Simulation summary

Crystal, Method, Remark, Energy of formation [eV/atom]
amorphous Al₂O₃-doped SiO₂ (8.7 mol% Al₂O₃), DFT-r2SCAN, a learned potential made the glass, -2.918